digallium pentatelluride (space group Cc, monoclinic) was studied in r²SCAN+SOC (remark: The undoped crystal's own electrons and holes change the coefficient by 10 μV/K or more up to 10¹⁹ per cm³ at 900 K, and the second set's often at heavier doping and lower temperature too. Those values hang on the gap, and on giving electrons and holes the same relaxation time. r2SCAN usually makes a gap too narrow. HSE06 gives these bands a gap of 1.11 eV), where its undoped Seebeck coefficient (best conducting, 600 K) equals -317 μV/K, its undoped Seebeck coefficient (best conducting, 900 K) equals -226 μV/K, its undoped Seebeck coefficient (second, 600 K) equals 180 μV/K, its undoped Seebeck coefficient (second, 900 K) equals 159 μV/K, its undoped Seebeck coefficient (third, 600 K) equals 232 μV/K and its undoped Seebeck coefficient (third, 900 K) equals 158 μV/K.
AsP3 (space group Cm, monoclinic) was studied in r²SCAN+rVV10, where its calculated layer band gap equals 1.03 eV.
Au14CuSb (space group Amm2, orthorhombic) was studied in r2SCAN meta-GGA, where its plasma frequency equals 5.62 eV, its rms Fermi velocity equals 8.43 ×10⁵ m/s, its resistivity times mean free path equals 14.0 ×10⁻¹⁶ Ω m², its lowest plasma frequency equals 5.55 eV, its highest plasma frequency equals 5.68 eV and its resistivity times mean free path along best axis equals 13.3 ×10⁻¹⁶ Ω m².
La2CuInS5 (space group Cmc21) was studied in r2SCAN meta-GGA, where its distance to the next valence band equals 0.20 eV.
AuBa2P (space group R3m, rhombohedral) was studied in r²SCAN+rVV10 (remark: without LO-TO splitting), where its highest zone-center phonon equals 209 cm⁻¹.
Within r²SCAN+rVV10 with HSE06 band edges, cubic MgSe2 (100) contacted by rhombohedral Bi (01-12) (remark: this method failed a lab check: a barrier's change between two metals on one substrate) is found to have an electron barrier of 0.98 eV and a hole barrier of 1.69 eV.
Within vdW-DF-cx, Al2SSe (space group P3m1, trigonal) is found to have a magnetic moment of 0.00 μB per atom.
Within HSE06 hybrid DFT, colquiriite-type CaF6GaLi is found to have a magnetic moment of 0.00 μB per atom.
Within r²SCAN+rVV10, ruthenium trioxide (space group Cmcm, orthorhombic) is found to have a magnetic moment of 0.00 μB per atom.
Sr3In2P4 (space group Pnnm) was studied in r²SCAN+SOC (remark: The undoped crystal's own electrons and holes change the coefficient by 10 μV/K or more up to 10¹⁸ per cm³ at 900 K, and the second set's often at heavier doping and lower temperature too. Those values hang on the gap, and on giving electrons and holes the same relaxation time. r2SCAN usually makes a gap too narrow. HSE06 gives these bands a gap of 1.33 eV), where its undoped Seebeck coefficient (600 K) equals -302 μV/K and its undoped Seebeck coefficient (900 K) equals -222 μV/K.
amorphous B46H27N27 (mass density 2.744 g cm⁻³) was studied in r²SCAN+rVV10 (remark: a learned potential made the glass; the glass is under strong stress; this method failed its lab check; its conductivities tend to be low), where its Allen-Feldman thermal conductivity (600 K) equals 2.74 W/(m K).
Within r2SCAN meta-GGA, Fe2Si3 (space group P-4c2, tetragonal) is found to have an electrons per atom (filled shells, Fe 3d) of 7.2, a band centre from the valence band top (filled shells, Fe 3d) of -2.28 eV, an electrons per atom (filled shells, Si 3p) of 2.7 and a band centre from the valence band top (filled shells, Si 3p) of -4.79 eV.
Within r²SCAN with HSE06 band edges, N on O's site in RbYO2 (space group R-3m) (in the growth that favours it most) is found to have a formation energy with Fermi level in mid gap of 2.19 eV.
AsSbSc2 (space group P4/mmm, tetragonal) was studied in DFT (PBEsol), where its volume equals 22.2 Å³ per atom.
Y2CuZn3 (space group Pmm2) was studied in r2SCAN meta-GGA, where its mean Bader basin volume (Y) equals 16.2 Å³, its mean Bader basin volume (Cu) equals 20.6 Å³ and its mean Bader basin volume (Zn) equals 21.3 Å³.
Within r2SCAN meta-GGA, FrCuZrS3 (space group Cmcm) is found to have a formation energy of -1.47 eV per atom.